Calculated properties

TaSbO5 (P21/m) | r²SCAN | first-neighbor distance r(Sb–O): 1.85 Å | first-neighbor distance r(Ta–O): 1.90 Å
tetragonal Co9V2Nb (P4/mmm, #123) | r²SCAN | CIELAB lightness: 85 | colour parameter a*: 2 | b* value: 0.00 | C* value in CIELAB color space: 2